Task: estimate the HSE06 result for KNaIrF6 (space group P312, trigonal).
Answer: sizes of the largest moments within atomic spheres (Ir) 0.55 μB

Q: What does HSE06 give for KZr2F8 (space group C2/m, monoclinic)?
A: The sizes of the largest moments within atomic spheres (Zr) is 0.24 μB.

Task: estimate the HSE06 result for Co4B2S6O25 (space group P-1, triclinic).
Answer: sizes of the largest moments within atomic spheres (Co) 2.65 μB

Q: What does HSE06 give for Ag2OF3 (space group P-1, triclinic)?
A: The sizes of the largest moments within atomic spheres (Ag) is 0.55 μB and the sizes of the largest moments within atomic spheres (O) is 0.53 μB.

Q: What does HSE06 give for CsCoRhF6 (space group Imma, orthorhombic)?
A: The sizes of the largest moments within atomic spheres (Co) is 2.63 μB.

Task: estimate the HSE06 result for Rb3Cu2HgF9 (space group P-3m1, trigonal).
Answer: sizes of the largest moments within atomic spheres (Cu) 0.85 μB

Q: What does HSE06 give for CoSc6Br10 (space group P-1, triclinic)?
A: The sizes of the largest moments within atomic spheres (Co) is 0.94 μB and the sizes of the largest moments within atomic spheres (Sc) is 0.16 μB.

Task: estimate the HSE06 result for Ba2FeSnO6 (space group P4/mmm, tetragonal).
Answer: sizes of the largest moments within atomic spheres (Fe) 3.59 μB

Task: estimate the HSE06 result for Ba3PtO6 (space group C2/m, monoclinic).
Answer: sizes of the largest moments within atomic spheres (Pt) 0.71 μB and sizes of the largest moments within atomic spheres (O) 0.22 μB

Q: What does HSE06 give for Ni2VBO6 (space group Pnma)?
A: The sizes of the largest moments within atomic spheres (Ni) is 1.68 μB.

Q: What does HSE06 give for Na5IrO6 (space group C2/m, monoclinic)?
A: The sizes of the largest moments within atomic spheres (Ir) is 0.84 μB and the sizes of the largest moments within atomic spheres (O) is 0.21 μB.

Q: What does HSE06 give for RbFeTc2O8 (space group P-3m1, trigonal)?
A: The sizes of the largest moments within atomic spheres (Fe) is 3.56 μB and the sizes of the largest moments within atomic spheres (Tc) is 0.22 μB.

Task: estimate the HSE06 result for SnIrO4 (space group Cmmm).
Answer: sizes of the largest moments within atomic spheres (Ir) 0.50 μB

Q: What does HSE06 give for Ac2ZnCoO6 (space group Fm-3m, cubic)?
A: The sizes of the largest moments within atomic spheres (Co) is 1.05 μB.

Task: estimate the HSE06 result for BaFeF5 (space group P21/c).
Answer: sizes of the largest moments within atomic spheres (Fe) 4.09 μB and sizes of the largest moments within atomic spheres (F) 0.11 μB

Task: estimate the HSE06 result for Ac2CuO4 (space group I4/mmm, tetragonal).
Answer: sizes of the largest moments within atomic spheres (Cu) 0.65 μB